| crystal | space group | method | result |
|---|---|---|---|
| CaF₂ | No. 189 | GGA-PBE | unit cell volume 113.9 Å³; number of atoms in the cell 9; volume per atom 12.66 Å³ |
| Sr(N₃)₂ | No. 11 | r2SCAN meta-GGA | unit cell volume (14 atoms) 199.9 Å³; volume per atom 14.28 Å³ |
| W | - | GGA-PBEsol | unit cell volume (2 atoms) 31.35 Å³ |
| SrCa₃CdO₅ | No. 160 | r2SCAN meta-GGA | unit cell volume (hexagonal axes, 30 atoms) 426.9 Å³ |
| FeBr4 | Cmmm | rVV10 | unit cell volume (Z = 2) 259.5 Å³; volume per atom 25.95 Å³ |
| MgZrPdIn | F-43m | PET-OMat-S (machine-learned potential) | unit cell volume (Z = 4) 314.3 Å³ |
| Cd₃SeTe₂ | No. 156 | Stillinger-Weber (force field) | unit cell volume (Z = 2) 381.6 Å³; volume per atom 31.80 Å³ |
| Mn₂As | No. 129 | HSE06 hybrid DFT | unit cell volume (Z = 2) 106.7 Å³ |